PBEsol predicts that MgPtPdAu in Pmmm has a λ of 0.257 and a mean free path of electrons at room temperature of 16.31 nm. r2SCAN gives La2ZnSi in Amm2 (on the lattice of La2AlSi) (remark: doubtful) a λ of 0.564 and a mean free path of electrons at room temperature of 2.706 nm.